First-principles data

compound  space group  method  result
La4Pt3Te  Cmcm  r²SCAN  unit cell volume 884.5 Å³; number of formula units Z 4
HfSSe  C2/m  PET-OMat-S+D3(BJ) (machine-learned potential)  unit cell volume 277.2 Å³; number of atoms in the cell 12